With DFT (r2SCAN), we obtain for AgS2 (No. 205) a total magnetization of 0.00 μB per formula unit.

Calculations on K2VO(P2O7) (No. 100) with r²SCAN+U yield a total magnetization of 0.00 μB per formula unit.

Calculations on UIrGa (No. 189) with DFT (r2SCAN) yield a total magnetization of 0.00 μB per formula unit.

With r²SCAN+rVV10, we obtain for Ta2Bi2O (No. 1) (remark: the magnetic order is undecided) a total magnetization of 0.06 μB per formula unit.

With DFT (r2SCAN), we obtain for U4Re7Si6 (No. 229) a total magnetization of 2.36 μB per formula unit.

Calculations on cadmium bromide (No. 164) with HSEsol yield a total magnetization of 0.00 μB per formula unit.

With DFT (r2SCAN), we obtain for Ti5Os4 (No. 148) a total magnetization of 0.00 μB per formula unit.

Calculations on KCrTe2 (No. 166) with B3LYP yield a total magnetization of 3.0 μB per formula unit.